When CsCl-type TmZn is calculated with PBE0, the conventional cell volume (Z = 1) is 43.72 Å³. We ran r2SCAN on K₃CaMg₂F₉ (P-3m1) and found that its conventional cell volume (Z = 1) is 209.6 Å³. When V₃Co₄Si (Pmmm) is calculated with PBEsol, the conventional cell volume is 90.60 Å³ and the number of formula units Z is 1. When Cr₂O₄(OH)·H₂O (P1) is calculated with r2SCAN, the conventional cell volume (Z = 1) is 116.2 Å³ and the volume per atom is 10.56 Å³. When NaAuB₂Te₄ (I422) is calculated with PBEsol, the conventional cell volume (Z = 2) is 353.5 Å³. When Rb₂B₉C₂N₇ (Amm2) is calculated with r2SCAN, the conventional cell volume is 578.0 Å³, the number of atoms in the cell is 40 and the volume per atom is 14.45 Å³. We ran PBE+D3(BJ) on PbSiN₂ (R3m) and found that its conventional cell volume (hexagonal axes) is 180.4 Å³, its number of atoms in the cell is 12 and its volume per atom is 15.03 Å³. We ran r²SCAN+rVV10 on CaSn₂Cl₆ (Amm2) and found that its conventional cell volume (36 atoms) is 899.3 Å³ and its volume per atom is 24.98 Å³. When TlGe₃TeI₅ (P2₁/m) is calculated with optB86b-vdW, the conventional cell volume is 707.4 Å³ and the number of formula units Z is 2. When LiMg₂Ga₂ (P4/mbm) is calculated with r2SCAN, the conventional cell volume (10 atoms) is 193.6 Å³ and the volume per atom is 19.36 Å³. When PbSc2ZrO6 (I-42m) is calculated with SevenNet-l3i5 (machine-learned potential), the conventional cell volume (20 atoms) is 257.4 Å³. We ran SevenNet-0 (machine-learned potential) on TiPt₂ (Cmmm) and found that its conventional cell volume is 187.9 Å³ and its number of atoms in the cell is 12. When Ba₂CeGeO₆ (Fm-3m) is calculated with PBEsol, the conventional cell volume is 566.8 Å³ and the number of atoms in the cell is 40. When KPb₃ (Pm-3m) is calculated with PBE, the conventional cell volume (4 atoms) is 131.1 Å³. When CdSiPAs (I2₁2₁2₁) is calculated with MACE-MPA-0 (machine-learned potential), the conventional cell volume is 371.3 Å³ and the number of atoms in the cell is 16. We ran r²SCAN+rVV10 on Ac₂Cu (C2/m) and found that its conventional cell volume is 395.2 Å³ and its number of formula units Z is 4.